Formula, Space group, Method, Remark, Result
cubic Hg2Nb2O7, "Fd-3m, No. 227", r2SCAN, -, M_tot 0.00 μB per formula unit
Ni3AlO6, R3, r2SCAN, the magnetic order is undecided, magnetic moment 3.0 μB per formula unit